Computed values

Ge$_{5}$Si$_{11}$ (#8) by r²SCAN → C$_{46}$ 5.5 GPa